1. Mn3Al4Si2 (C2): r²SCAN incompressibility 91 GPa
2. La2Ru2Ga2C (C2/m): r²SCAN incompressibility 79 GPa
3. CsSrAs (P4/nmm): PET-OMAD-S (machine-learned potential) incompressibility 19 GPa
4. Sc2PdSn (P21/m): r²SCAN incompressibility 91 GPa
5. Y8BTe4Se3 (R-3m): r2SCAN+rVV10 incompressibility 74 GPa
6. Ta3Ru2 (P4/mmm): r²SCAN incompressibility 251 GPa
7. PtBe4Al (F-43m): r²SCAN incompressibility 166 GPa
8. Ba2CaIn2As4 (C2/m): r2SCAN+rVV10 incompressibility 44 GPa
9. Zr4RhAg (P4/mmm): r²SCAN incompressibility 122 GPa
10. YMn4Ga8 (I4/mmm): r²SCAN incompressibility 78 GPa
11. LaAu4In2 (I4/mmm): r²SCAN incompressibility 103 GPa
12. Y3AsS3 (Pm-3m): r2SCAN+rVV10 incompressibility 82 GPa
13. ordered Hg0.25Mg0.75S0.75Te0.25 (R3m): PET-MAD-S 1.6 (machine-learned potential) incompressibility 51 GPa
14. RuRhPt2 (R3m): r²SCAN incompressibility 284 GPa
15. Zn2TeF8 (C2/m): r²SCAN incompressibility 71 GPa
16. PrRh2Si2 (I4/mmm): r²SCAN incompressibility 145 GPa
17. Ag2InSbS4 (Pmn21): r2SCAN+rVV10 incompressibility 44 GPa
18. ThAgPO (P4/nmm): r²SCAN incompressibility 127 GPa
19. SrIr2Al3 (Cmcm): r²SCAN incompressibility 111 GPa
20. SrAl2Se4 (Cccm): r2SCAN+rVV10 incompressibility 37 GPa
21. Sc2InO (P63/mmc): r²SCAN incompressibility 109 GPa
22. BeCdGe2As4 (I-4): r²SCAN incompressibility 68 GPa
23. LaAg4Al8 (I4/mmm): r²SCAN incompressibility 94 GPa
24. Fe2Co (I4/mmm): r²SCAN incompressibility 196 GPa